| formula | symmetry | method | energy above hull [meV/atom] | density [g/cm³] |
|---|---|---|---|---|
| CoFeBr6 (cobalt iron bromide) | C2/m | r2SCAN+U+rVV10 | 133 | 4.42 |